Calculated properties

[r²SCAN] LiC₄PN₄F₂ in Pbcm: Vzz(F) = 17.8 ×10²¹ V/m², ηQ(F) = 0.12
[r²SCAN+rVV10] Ba₂BeZrS₅ in Cmc2₁: Vzz(Be) = -0.33 ×10²¹ V/m², ηQ(Be) = 0.63, magnitude of the Be quadrupole coupling constant = 0.419 MHz, highest NQR transition frequency for Be = 0.223 MHz, Vzz(Zr) = -9.33 ×10²¹ V/m², ηQ(Zr) = 0.27
[r²SCAN] Sc₄C₂BiP in P-6m2: Vzz(P) = -3.73 ×10²¹ V/m², ηQ(P) = 0.00
[r²SCAN] HfZr₂Pt₉ in P4/mmm: Vzz(Hf) = -0.57 ×10²¹ V/m², ηQ(Hf) = 0.00, magnitude of the Hf quadrupole coupling constant = 46.2 MHz, highest NQR transition frequency for Hf = 9.90 MHz, Vzz(Zr) = 0.16 ×10²¹ V/m², ηQ(Zr) = 0.00
[r²SCAN+rVV10] Rb₂CuHgBr₅ in Cmc2₁: Vzz(Cu) = 3.52 ×10²¹ V/m², ηQ(Cu) = 0.63, magnitude of the Cu quadrupole coupling constant = 18.7 MHz, highest NQR transition frequency for Cu = 9.96 MHz
[r²SCAN] SrMg₄Au₅ in P4/mmm: Vzz(Sr) = -8.03 ×10²¹ V/m², ηQ(Sr) = 0.00, magnitude of the Sr quadrupole coupling constant = 59.2 MHz, highest NQR transition frequency for Sr = 9.87 MHz
[r²SCAN] Hf4Ir3Cu in I4/mmm: Vzz(Hf) = -6.80 ×10²¹ V/m², magnitude of the Hf quadrupole coupling constant = 554 MHz, highest NQR transition frequency for Hf = 119 MHz, Vzz(Cu) = -1.94 ×10²¹ V/m², ηQ(Cu) = 0.00
[r²SCAN] Zr₅C₄N in Immm: Vzz(N) = 0.65 ×10²¹ V/m², ηQ(N) = 0.79, magnitude of the N quadrupole coupling constant = 0.320 MHz, highest NQR transition frequency for N = 0.303 MHz
[r²SCAN] SrCa₂MgNi in P4/mmm: Vzz(Ni) = -5.44 ×10²¹ V/m², ηQ(Ni) = 0.00, magnitude of the Ni quadrupole coupling constant = 21.3 MHz, highest NQR transition frequency for Ni = 10.7 MHz
[r²SCAN+rVV10] Cs₂NbI₅Br in I4mm: Vzz(Cs) = -1.70 ×10²¹ V/m², ηQ(Cs) = 0.62, magnitude of the Cs quadrupole coupling constant = 0.141 MHz, highest NQR transition frequency for Cs = 0.029 MHz, Vzz(Nb) = 9.19 ×10²¹ V/m², ηQ(Nb) = 0.00
[r²SCAN] Ta₅Mo₂ in C2/m: Vzz(Mo) = 1.07 ×10²¹ V/m², ηQ(Mo) = 0.88, magnitude of the Mo quadrupole coupling constant = 0.567 MHz, highest NQR transition frequency for Mo = 0.153 MHz
[r²SCAN+U] TlMgCrF₆ in Ima2: Vzz(Cr) = 3.03 ×10²¹ V/m², ηQ(Cr) = 0.23, magnitude of the Cr quadrupole coupling constant = 11.0 MHz, highest NQR transition frequency for Cr = 5.55 MHz
[r²SCAN] NiRu₃As₄ in Pm: Vzz(Ni) = 2.78 ×10²¹ V/m², ηQ(Ni) = 0.12, magnitude of the Ni quadrupole coupling constant = 10.9 MHz, highest NQR transition frequency for Ni = 5.46 MHz
[r²SCAN] La3Rh2PtSn3 in P-62m: Vzz(Sn) = 10.1 ×10²¹ V/m², ηQ(Sn) = 0.61
[r²SCAN] Hf₂Ti₄In₂N in I4/mmm: Vzz(N) = 0.22 ×10²¹ V/m², ηQ(N) = 0.51, magnitude of the N quadrupole coupling constant = 0.106 MHz, highest NQR transition frequency for N = 0.093 MHz
[r²SCAN] La4PdPt3 in Pmm2: Vzz(Pd) = 6.11 ×10²¹ V/m², ηQ(Pd) = 0.19, magnitude of the Pd quadrupole coupling constant = 97.5 MHz, highest NQR transition frequency for Pd = 29.1 MHz
[r²SCAN] Sc₈Sn₂Te in C2/m: Vzz(Sn) = -6.33 ×10²¹ V/m², ηQ(Sn) = 0.61, Vzz(Te) = 13.1 ×10²¹ V/m², ηQ(Te) = 0.35
[r²SCAN+rVV10] Tl₂Cu₂ThSe₄ in C2/m: Vzz(Th) = 9.09 ×10²¹ V/m², ηQ(Th) = 0.08, magnitude of the Th quadrupole coupling constant = 683 MHz, highest NQR transition frequency for Th = 205 MHz
[r²SCAN] Sr₂Pd₄Bi₃ in Cmce: Vzz(Sr) = 3.31 ×10²¹ V/m², ηQ(Sr) = 0.12, magnitude of the Sr quadrupole coupling constant = 24.4 MHz, highest NQR transition frequency for Sr = 4.07 MHz
[r²SCAN] Zr₂Ni₂Ge in P4/mbm: Vzz(Zr) = -7.15 ×10²¹ V/m², ηQ(Zr) = 0.75, magnitude of the Zr quadrupole coupling constant = 30.4 MHz, highest NQR transition frequency for Zr = 8.39 MHz, Vzz(Ni) = 4.21 ×10²¹ V/m², ηQ(Ni) = 0.58
[r²SCAN+rVV10] C₂H₂CdIN₃S in Pbcn: Vzz(I) = -21.6 ×10²¹ V/m², ηQ(I) = 0.59, magnitude of the I quadrupole coupling constant = 359 MHz, highest NQR transition frequency for I = 102 MHz
[r²SCAN] LiFe6Ge5 in R-3m: Vzz(Li) = 0.00 ×10²¹ V/m²
[r²SCAN] FeCo₂ in P-3m1: Vzz(Fe) = 0.11 ×10²¹ V/m², ηQ(Fe) = 0.00
[r²SCAN] TlCu₂TaS₄ in Ama2: Vzz(Tl) = -4.41 ×10²¹ V/m², ηQ(Tl) = 0.10, Vzz(Ta) = -10.7 ×10²¹ V/m², ηQ(Ta) = 0.20, magnitude of the Ta quadrupole coupling constant = 822 MHz, highest NQR transition frequency for Ta = 175 MHz